[DD-r2SCANH+SOC] K2Ag2ZrS4 [C222]: calculated energy band gap = 3.61 eV
[HSE06 hybrid DFT] Bi2GeO5 [Cmc21]: calculated energy band gap = 3.76 eV [expt.: Bi2GeO5 (orthorhombic, Cmc21): optical gap 3.35 eV (powder, nanostructure, from absorption edge near 370 nm, nanosheet microflowers, UV-vis diffuse reflectance)]
[r2SCAN meta-GGA] ZrLuSi₂ [Amm2, orthorhombic]: calculated energy band gap = 0.00 eV
[HSE06 hybrid DFT] Pb₂GeTeSe₂ [P3m1, trigonal]: calculated energy band gap = 0.88 eV
[M08-HX] Cu₂SrSiS₃Se [P1, triclinic]: calculated energy band gap = 4.94 eV
[HISS] FeCo4Cu8 [C2/m], at 8 GPa: calculated energy band gap = 0.00 eV
[HSE06 hybrid DFT] ZnEuLaRaO₅ [Fmmm, orthorhombic]: calculated energy band gap = 2.31 eV
[GW (G0W0@r2SCAN)] orthorhombic perovskite GaLaO₃: calculated energy band gap = 5.86 eV [expt.: band gap 4.4 eV (orthorhombic perovskite)]